Simulation summary

## rhombohedral Al2 Fe7 Sc3 (space group R-3m)
DFT-r2SCAN results
formation energy: -0.2 eV/atom

## orthorhombic As2 Ga1 In1 (space group Pmc21)
WC results
remark: doubtful: it includes the strain energy of another functional's geometry
formation energy: -0.2 eV/atom

## tetragonal Al1 Co2 Ga1 Ni2 Ti2 (space group P-4m2)
DFT-r2SCAN results
formation energy: -0.6 eV/atom

## monoclinic K2 Sc2 Se6 Zr1 (space group C2/m)
r2SCAN+rVV10 results
formation energy: -1.8 eV/atom

## monoclinic GaTe (space group C2/m)
vdW-DF-cx results
formation energy: -0.3 eV/atom
experiment: formation enthalpy -78 kJ/mol, or -0.40421 eV/atom (298 K, calorimetry)

## monoclinic H1 La1 O5 S1 (space group P21/c)
DFT-r2SCAN results
formation energy: -2.3 eV/atom

## trigonal Br6 Ca1 Cs1 Tl1 (space group P312)
r2SCAN+rVV10 results
formation energy: -1.5 eV/atom

## t-ZrO2
DFT-HSE06 results
formation energy: -3.6 eV/atom
experiment: ZrO2 (phase not stated): formation enthalpy -1097 kJ/mol (298 K)